According to r²SCAN+rVV10, Mg3Sc6Hf2Te16 (P-3m1) (element: Te) has a formation energy of a surface Te vacancy of 3.30 eV.